Calculated properties

Compound & Space group & System & Theory & Remark & Result \\
\hline
KNaMnCl$_6$ & #5 & parallel magnetic moments & PBEsol+U & - & net magnetic moment μ 0.33 Bohr magnetons per atom \\
ordered Ge$_{0.625}$Si$_{0.375}$ & #160 & +2.4% uniaxial strain parallel to [11-20] & HSEsol & - & wavenumber of the lowest-lying optical phonon at the Brillouin zone centre (negative if imaginary) 61.88 1/cm \\
arsenic replacing silicon at the interface between NiSi(100) and Si(111) & - & at a coverage of 1.3 × 10¹⁴ atoms cm⁻² & r²SCAN & a nearly equal site gives another shift; the contact is strongly strained; an idealized interface; this method failed its lab check & energy with respect to the main interfacial site when replacing Si in the silicon interior 0.51 eV; relative energy ΔE (Si site, Si atomic layer 6, main interface site = 0) 0.40 eV; energy at the substitutional site in the third Si atomic layer relative to the main interface site 0.10 eV; site energy w.r.t. the main interface site (substitutional, 1st Si atomic layer) 0.00 eV; energy for Si-site substitution in the NiSi interior with respect to the main interfacial site 0.64 eV \\
ordered Mg$_{0.5}$Zn$_{0.5}$Se & #160 & p-type transport & r2SCAN+SOC & - & Seebeck coefficient S at T = 600 K and doping concentration 1e+18 cm⁻³ 645 μV/K; Seebeck coefficient S at T = 600 K and doping concentration 1e+19 cm⁻³ 448 μV/K; Seebeck coefficient S at T = 600 K and doping concentration 1e+20 cm⁻³ 258 μV/K; Seebeck coefficient S at T = 600 K and doping concentration 1e+21 cm⁻³ 108 μV/K \\
ZrPtSn & #216 & - & r²SCAN & signs depend on the cell's orientation & piezoelectric stress coefficient e$_{14}$ -0.02 C/m2 \\
AcCrTeO$_6$ & #149 & - & HSE & - & calculated E$_g$ (direct) 4.17 eV; calculated E$_{gap}$ with SO coupling 4.10 eV \\
BaTiOF4 & Pbcm & electrons & HSE06+SOC & - & Seebeck coefficient S at T = 300 K and doping concentration 1e+18 cm⁻³ -752 μV/K; Seebeck coefficient S at T = 300 K and doping concentration 1e+19 cm⁻³ -554 μV/K; Seebeck coefficient S at T = 300 K and doping concentration 1e+20 cm⁻³ -355 μV/K; Seebeck coefficient S at T = 300 K and doping concentration 1e+21 cm⁻³ -149 μV/K \\
MgZr$_6$Bi$_2$ & #189 & - & r²SCAN & - & ε$_2$^inter(3 eV) 12; ε$_2$^inter(5 eV) 9.0 \\
P4/nmm BiOI(001) with a P6$_3$/mmc C(0001) overlayer & - & - & r2SCAN+rVV10 & - & minimum interfacial distance 3.61 Å \\
BiGaZrO5 & C2/c & holes & r2SCAN+SOC & - & maximum PF/τ at 300 K 12 ×10¹⁰ W/(m K² s); maximum PF/τ at 600 K 26 ×10¹⁰ W/(m K² s); maximum PF/τ at 900 K 33 ×10¹⁰ W/(m K² s) \\
Al$_4$(P$_2$S$_6$)$_3$ & #5 & - & r2SCAN and r2SCAN+rVV10 & - & max. EO coefficient r$_{ij}$ 0.73 pm/V; largest product of the cubed refractive index and the Pockels coefficient 12.0 pm/V; largest n³r divided by the dielectric constant along the field 1.13 pm/V \\
HfZr$_2$C$_2$ & #71 & - & r²SCAN & - & shear modulus 114 GPa; tensile modulus 280 GPa; negative ratio of transverse to axial strain 0.23; mass per unit volume 8.28 g/cm3; hydrostatic bulk modulus 171 GPa; Ranganathan–Ostoja-Starzewski anisotropy index 0.24 \\
Mg2Ir3Ge2 & R-3m & - & r²SCAN & - & unscreened Drude plasma energy 5.04 eV; minimum Drude plasma frequency over polarization directions 2.21 eV; energy of the lowest-lying plasmon 20.02 eV; solar energy absorption of an opaque layer 44 %; visible light transmittance of a 10 nm film 25 %; width of the hyperbolic region 0.11 eV \\
ordered In$_{0.5}$Al$_{0.5}$N & #33 & point defect Cu$_{\mathrm{Al}}$ & r2SCAN, against HSE06's band edges & - & donor ionization energy 1.68 eV; E$_A$ − E$_V$ 1.96 eV; energy separation between the deepest defect level and the nearest band edge 1.10 eV \\
Ti$_2$CN & #166 & - & r²SCAN & - & largest phonon frequency in the Brillouin zone 717 1/cm; average phonon frequency ⟨ω⟩ 423 1/cm; T$_D$ derived from the average phonon frequency 811 K; largest phonon DOS gap 41 1/cm; zero-point energy 78.6 meV/atom; constant-volume specific heat capacity at 298 K 0.579 kJ/(kg K) \\
Li$_2$SnS$_3$ & #15 & - & r²SCAN & - & stiffness matrix element C$_{46}$ 3.8 GPa \\